First-principles data

r2SCAN gives Sb5O6(PO4) (space group P212121) a unit cell volume of 984.3 Å³, a number of atoms in the cell of 64 and a volume per atom of 15.38 Å³.

HSE06+D3 predicts that Kr (space group Fm-3m, cubic) has a cell volume of 220.8 Å³ and a number of atoms in the cell of 4.